Calculated properties

Calculations on H₂NiO₂ in P3m1 with r²SCAN+rVV10 (remark: not the ground state) yield a conventional cell volume (Z = 1) of 39.60 Å³ and a volume per atom of 7.920 Å³.

With r2SCAN meta-GGA, we obtain for CdSnGePAs in P1 a unit cell volume of 120.7 Å³ and a number of atoms in the cell of 5.

With GGA-PBE, we obtain for SnSiO₄ in I-4 a unit-cell volume of 222.2 Å³ and a number of formula units Z of 2.

With GGA-PBEsol, we obtain for HfTaCN in P3m1 a conventional cell volume of 46.12 Å³ and a number of atoms in the cell of 4.

With vdW-DF-cx, we obtain for SnO₂ in Ibam a unit cell volume of 632.5 Å³ and a number of atoms in the cell of 36.

Calculations on ordered W₀.₅Mo₀.₅Te₂ in Cm with MACE-MPA-0+D3(BJ) (machine-learned potential) yield a volume of the unit cell (12 atoms) of 298.6 Å³.

With DFT-LDA, we obtain for TaNbTiVO₈ in Cm a cell volume V of 295.8 Å³ and a number of formula units Z of 2.

Calculations on ordered Rb₂Te₀.₅Se₀.₅ in P4/mmm with r²SCAN+rVV10 yield a volume of the conventional unit cell of 279.9 Å³, a number of atoms in the cell of 6 and a volume per atom of 46.64 Å³.

Calculations on HgSnPo in P4/nmm with r²SCAN+rVV10 yield a unit cell volume (6 atoms) of 187.1 Å³ and a volume per atom of 31.19 Å³.

With DFT-LDA, we obtain for Zr₃W₂ in I4/mmm a cell volume V of 186.1 Å³, a number of atoms in the cell of 10 and a volume per atom of 18.61 Å³.

Calculations on HgC2S2O6F6 in R-3 with HSE06+D3 yield a volume of the conventional unit cell (hexagonal axes, Z = 3) of 736.4 Å³ and a volume per atom of 14.44 Å³.

With r²SCAN0, we obtain for kagome metal CsTi₃Bi₅ a unit-cell volume (9 atoms) of 280.3 Å³.

Calculations on MgZn₂N₂ in Ibca with r2SCAN meta-GGA yield a cell volume V (80 atoms) of 930.4 Å³ and a volume per atom of 11.63 Å³.

Calculations on Nb₂C in P-3m1 with r2SCAN meta-GGA yield a cell volume V of 42.36 Å³ and a number of formula units Z of 1.

Calculations on ordered Pd₂Ge₀.₅Sn₀.₅ in P-6m2 with SevenNet-l3i5 (machine-learned potential) yield a volume of the unit cell (6 atoms) of 98.40 Å³.

With PET-MAD-S 1.6 (machine-learned potential), we obtain for LaAu₂Si₂ in I4/mmm a unit cell volume of 194.8 Å³ and a number of formula units Z of 2.